{"compound": "Pt3SiGe4", "space_group": "Pm", "method": "r²SCAN+rVV10", "cell volume V (8 atoms) [Å³]": 140.6}